{"compound": "Pt3Cs2S4", "space_group": "Fmmm", "system": "CB electrons", "method": "HSE06 + SOC", "absolute Seebeck coefficient S(T = 600 K) at doping level N = 1e+18 cm⁻³ [μV K⁻¹]": -742, "absolute Seebeck coefficient S(T = 600 K) at doping level N = 1e+19 cm⁻³ [μV K⁻¹]": -543, "absolute Seebeck coefficient S(T = 600 K) at doping level N = 1e+20 cm⁻³ [μV K⁻¹]": -345, "absolute Seebeck coefficient S(T = 600 K) at doping level N = 1e+21 cm⁻³ [μV K⁻¹]": -149}
{"compound": "AuYO3", "space_group": "Pbcm", "system": "CB electrons", "method": "r2SCAN + SOC", "absolute Seebeck coefficient S(T = 600 K) at doping level N = 1e+18 cm⁻³ [μV K⁻¹]": -796, "absolute Seebeck coefficient S(T = 600 K) at doping level N = 1e+19 cm⁻³ [μV K⁻¹]": -598, "absolute Seebeck coefficient S(T = 600 K) at doping level N = 1e+20 cm⁻³ [μV K⁻¹]": -400, "absolute Seebeck coefficient S(T = 600 K) at doping level N = 1e+21 cm⁻³ [μV K⁻¹]": -203}
{"compound": "chalcopyrite ZnGeSb2", "system": "CB electrons", "method": "r2SCAN + SOC", "remark": "The undoped crystal's own electrons and holes change the coefficient by 10 μV/K or more up to 10¹⁸ per cm³ at 300 K, up to 10¹⁹ at 600 K and up to 10²⁰ at 900 K, and the second set's often at heavier doping and lower temperature too. Those values hang on the gap, and on giving electrons and holes the same relaxation time. r2SCAN usually makes a gap too narrow. HSE06 gives these bands a gap of 0.47 eV", "absolute Seebeck coefficient S(T = 600 K) at doping level N = 1e+18 cm⁻³ [μV K⁻¹]": -134, "absolute Seebeck coefficient S(T = 600 K) at doping level N = 1e+19 cm⁻³ [μV K⁻¹]": -240, "absolute Seebeck coefficient S(T = 600 K) at doping level N = 1e+20 cm⁻³ [μV K⁻¹]": -162, "absolute Seebeck coefficient S(T = 600 K) at doping level N = 1e+21 cm⁻³ [μV K⁻¹]": -64}
{"compound": "BiGeTe3", "space_group": "P-31m", "system": "valence-band holes", "method": "HSE06 + SOC", "absolute Seebeck coefficient S(T = 600 K) at doping level N = 1e+18 cm⁻³ [μV K⁻¹]": -33, "absolute Seebeck coefficient S(T = 600 K) at doping level N = 1e+19 cm⁻³ [μV K⁻¹]": 239, "absolute Seebeck coefficient S(T = 600 K) at doping level N = 1e+20 cm⁻³ [μV K⁻¹]": 170, "absolute Seebeck coefficient S(T = 600 K) at doping level N = 1e+21 cm⁻³ [μV K⁻¹]": 64}
{"compound": "TiCoRuAl", "space_group": "F-43m", "system": "electrons", "method": "r2SCAN + SOC", "remark": "The undoped crystal's own electrons and holes change the coefficient by 10 μV/K or more up to 10¹⁹ per cm³ at 300 K, up to 10²⁰ at 600 K and up to 10²¹ at 900 K, and the second set's often at heavier doping and lower temperature too. Those values, of which some even have their sign reversed, hang on the gap, and on giving electrons and holes the same relaxation time. HSE06 gives these bands a gap of 0.80 eV", "absolute Seebeck coefficient S(T = 600 K) at doping level N = 1e+18 cm⁻³ [μV K⁻¹]": -1, "absolute Seebeck coefficient S(T = 600 K) at doping level N = 1e+19 cm⁻³ [μV K⁻¹]": -31, "absolute Seebeck coefficient S(T = 600 K) at doping level N = 1e+20 cm⁻³ [μV K⁻¹]": -209, "absolute Seebeck coefficient S(T = 600 K) at doping level N = 1e+21 cm⁻³ [μV K⁻¹]": -132}
{"compound": "CuHg2GaSe4", "space_group": "I-42m", "system": "holes", "method": "r2SCAN + SOC", "remark": "The undoped crystal's own electrons and holes change the coefficient by 10 μV/K or more up to 10¹⁹ per cm³ at 300 K, up to 10²⁰ at 600 K and up to 10²⁰ at 900 K, and the second set's often at heavier doping and lower temperature too. Those values, of which some even have their sign reversed, hang on the gap, and on giving electrons and holes the same relaxation time. r2SCAN can close a real gap", "absolute Seebeck coefficient S(T = 600 K) at doping level N = 1e+18 cm⁻³ [μV K⁻¹]": -60, "absolute Seebeck coefficient S(T = 600 K) at doping level N = 1e+19 cm⁻³ [μV K⁻¹]": -7, "absolute Seebeck coefficient S(T = 600 K) at doping level N = 1e+20 cm⁻³ [μV K⁻¹]": 219, "absolute Seebeck coefficient S(T = 600 K) at doping level N = 1e+21 cm⁻³ [μV K⁻¹]": 127}
{"compound": "MoAl2Sr3O9", "space_group": "P-3m1", "system": "valence-band holes", "method": "r2SCAN + SOC", "absolute Seebeck coefficient S(T = 600 K) at doping level N = 1e+18 cm⁻³ [μV K⁻¹]": 765, "absolute Seebeck coefficient S(T = 600 K) at doping level N = 1e+19 cm⁻³ [μV K⁻¹]": 568, "absolute Seebeck coefficient S(T = 600 K) at doping level N = 1e+20 cm⁻³ [μV K⁻¹]": 374, "absolute Seebeck coefficient S(T = 600 K) at doping level N = 1e+21 cm⁻³ [μV K⁻¹]": 205}
{"compound": "Y4C7", "space_group": "P21/c", "system": "valence-band holes", "method": "HSE06 + SOC", "absolute Seebeck coefficient S(T = 600 K) at doping level N = 1e+18 cm⁻³ [μV K⁻¹]": 96, "absolute Seebeck coefficient S(T = 600 K) at doping level N = 1e+19 cm⁻³ [μV K⁻¹]": 302, "absolute Seebeck coefficient S(T = 600 K) at doping level N = 1e+20 cm⁻³ [μV K⁻¹]": 142, "absolute Seebeck coefficient S(T = 600 K) at doping level N = 1e+21 cm⁻³ [μV K⁻¹]": 62}
{"compound": "Sn2SiS4", "space_group": "P21/c", "system": "valence-band holes", "method": "HSE06 + SOC", "absolute Seebeck coefficient S(T = 600 K) at doping level N = 1e+18 cm⁻³ [μV K⁻¹]": 692, "absolute Seebeck coefficient S(T = 600 K) at doping level N = 1e+19 cm⁻³ [μV K⁻¹]": 494, "absolute Seebeck coefficient S(T = 600 K) at doping level N = 1e+20 cm⁻³ [μV K⁻¹]": 300, "absolute Seebeck coefficient S(T = 600 K) at doping level N = 1e+21 cm⁻³ [μV K⁻¹]": 114}
{"compound": "RhZrP", "space_group": "Pnma", "system": "valence-band holes", "method": "r2SCAN + SOC", "remark": "The undoped crystal's own electrons and holes change the coefficient by 10 μV/K or more up to 10²¹ per cm³ at 300 K, up to 10²¹ at 600 K and up to 10²¹ at 900 K, and the second set's often at heavier doping and lower temperature too. Those values, of which some even have their sign reversed, hang on the overlap, and on giving electrons and holes the same relaxation time. r2SCAN can close a real gap. HSE06 gives these bands no gap", "absolute Seebeck coefficient S(T = 600 K) at doping level N = 1e+18 cm⁻³ [μV K⁻¹]": 0, "absolute Seebeck coefficient S(T = 600 K) at doping level N = 1e+19 cm⁻³ [μV K⁻¹]": 2, "absolute Seebeck coefficient S(T = 600 K) at doping level N = 1e+20 cm⁻³ [μV K⁻¹]": 18, "absolute Seebeck coefficient S(T = 600 K) at doping level N = 1e+21 cm⁻³ [μV K⁻¹]": 72}
{"compound": "ZnCd2MgO4", "space_group": "Imma", "system": "CB electrons", "method": "r2SCAN + SOC", "remark": "The undoped crystal's own electrons and holes change the coefficient by 10 μV/K or more up to 10¹⁸ per cm³ at 900 K, and the second set's often at heavier doping and lower temperature too. Those values hang on the gap, and on giving electrons and holes the same relaxation time. r2SCAN usually makes a gap too narrow. HSE06 gives these bands a gap of 1.92 eV", "absolute Seebeck coefficient S(T = 600 K) at doping level N = 1e+18 cm⁻³ [μV K⁻¹]": -382, "absolute Seebeck coefficient S(T = 600 K) at doping level N = 1e+19 cm⁻³ [μV K⁻¹]": -194, "absolute Seebeck coefficient S(T = 600 K) at doping level N = 1e+20 cm⁻³ [μV K⁻¹]": -62}
{"compound": "Cd8Te7Se", "space_group": "F-43m", "system": "electrons", "method": "HSE06 + SOC", "absolute Seebeck coefficient S(T = 600 K) at doping level N = 1e+18 cm⁻³ [μV K⁻¹]": -301, "absolute Seebeck coefficient S(T = 600 K) at doping level N = 1e+19 cm⁻³ [μV K⁻¹]": -131}